Calculations on the vacancy–silicon complex (v_P–Si_Ga) in GaP with HSE (remark: Si_Ga–v_P can rearrange into a lower defect; shallow levels aren't counted) yield a max. stable charge state of 2 e and a lower limit of the stable charge-state range of -1 e.
Calculations on the vacancy–boron complex (v_Ga–B_Ga) in GaAs with HSE (remark: B_Ga–v_Ga can rearrange into a lower defect; shallow levels aren't counted) yield a max. stable charge state of 0 e and a lower limit of the stable charge-state range of -3 e.